formula	symmetry	case	method	result
Al2O3	Pbcn, No. 60	Dy dopant on an Al site	r²SCAN with HSE06 band edges	emission width at 300 K (electron capture at charge +1) 0.86 eV
NiSeO4	C2/c, No. 15	-	r²SCAN+U	mean Bader charge (Ni) 1.42 e; mean Bader charge (Se) 2.96 e; mean Bader charge (O) -1.10 e
I4/mcm Cr5B3(001) grown on Pm-3m TiIr3(100)	-	-	r²SCAN+rVV10	work of separation 6.97 J/m²; shortest distance across 2.43 Å; contact potential -0.75 eV
Cu2BaSe2	Pnma, No. 62	interstitial H atom	DD-RSH-CAM	transition level above valence band (+1/0) 0.55 eV; transition level below conduction band (+1/0) 1.55 eV; transition level above valence band (0/-1) 1.10 eV; transition level below conduction band (0/-1) 1.00 eV